At the r²SCAN level, MgNi2-type ThMg2 shows a calculated band gap of 0.00 eV. At the r²SCAN+rVV10 level, tetragonal LiAuGa2Te4 [No. 82] shows a calculated band gap of 1.06 eV.